First-principles data

| Crystal | Space group | Method | Result |
|---|---|---|---|
| Ba2F2HgSe2 | P-4m2, No. 115 | DFT (r2SCAN) | unit cell volume (7 atoms) 175.8 Å³; volume per atom 25.11 Å³ |
| molybdenum rhenium selenide (MoReSe4) | Cm, No. 8 | PBE+D3(BJ) | cell volume V 233.7 Å³; number of formula units Z 2 |
| HfNi2Al5 | I4/mmm | DFT (r2SCAN) | unit cell volume 228.0 Å³; number of atoms in the cell 16 |
| zinc blende AlP | - | DFT (r2SCAN) | unit cell volume 164.4 Å³; number of atoms in the cell 8 |